Calculated properties

formula, symmetry, method, result
MoVS2Te2, P-6m2, PBE+D3(BJ), cell volume V 119.9 Å³; number of formula units Z 1
MnRu6Si5, Cmmm, DFT-r2SCAN, cell volume V (24 atoms) 299.8 Å³